DFT results

Q: What does r2SCAN give for Cu2 Ga4 Zr3 [C2/m, monoclinic]?
A: The unscreened Drude plasma frequency ħω_p is 3.21 eV, the minimum unscreened ħω_p over polarizations is 2.88 eV, the ħω of the lowest plasmon is 15.83 eV, the solar absorptance at zero transmittance is 49 %, the T_lum (film thickness 10 nm) is 28 % and the width of the energy range where the principal components of Re ε differ in sign is 0.00 eV.

Q: What does PBEsol give for Co1 Ge2 Ni4 Pd1 Pt2 Si2 [I4mm, tetragonal]?
A: The compression modulus is 214 GPa.

Task: estimate the HSE06+D3 result for a two-dimensional crystal of Al1 Ga1 S1 Se1 [P-3m1, trigonal] (2 layers).
Answer: energy of cleavage 0.19 J m⁻²

Q: What does vdW-DF3-opt2 give for Al1 Ba1 In1 [I4/mmm, tetragonal]?
A: The second-order elastic constant C33 is 55.22 GPa, the second-order elastic constant C44 is 15.46 GPa, the ν_H is 0.234, the longitudinal sound speed in the polycrystalline material is 3.262 km/s, the transverse acoustic velocity v_T in polycrystalline form is 1.922 km/s and the Debye temperature from elastic constants is 201.8 K.

Task: estimate the r2SCAN result for As9 Si13 [P2/m, monoclinic].
Answer: magnetic moment 0.00 μ_B/atom

Task: estimate the r2SCAN+rVV10 result for the Li (110)–TiB (210) interface.
Answer: work of separation 1.99 J m⁻², work of adhesion W_ad (at most 2γ_metal) 1.10 J m⁻², contact angle 0 degrees and interfacial distance 1.81 Å

Task: estimate the r2SCAN+U result for Ca3 Cu2 F2 O4 [I4/mmm, tetragonal].
Answer: occupation n_3d per Cu atom 9.2, band center ε_3d − E_VBM of occupied Cu states -3.88 eV, occupation n_2p per O atom 5.3, band center ε_2p − E_VBM of occupied O states -2.83 eV, occupation n_2p per F atom 5.8 and band center ε_2p − E_VBM of occupied F states -4.58 eV

Q: What does HSE06 give for O2 Pb1 [I41/amd, tetragonal] (+3% biaxial strain in the (100) plane, other dimensions held) (remark: doubtful)?
A: The theoretical minimum direct band gap is 1.045 eV.

Task: estimate the r2SCAN result for Ce6Fe2Ga [Immm].
Answer: mean atomic volume 26.4 Å³ per atom

Task: estimate the PBEsol result for Al2 In1 N3 [P-3m1, trigonal] (remark: without LO-TO splitting).
Answer: ω_max(Γ) 701 cm^-1

Q: What does r2SCAN give for Au7 In2 Sr2 [C2/m, monoclinic]?
A: The L* (CIELAB colour) is 86, the a* (CIELAB colour) is -2, the colour coordinate b* is 8 and the C*_ab is 8.

Q: What does r2SCAN give for K3PuO4(OH)2·2H2O [P21/c] (at 300 K)?
A: The lattice thermal conductivity of a polycrystal with 100 nm grains is 0.98 W/m·K, the lattice thermal diffusivity α_L is 0.49 mm²/s and the constant-volume heat capacity is 2.17 MJ/(m³ K).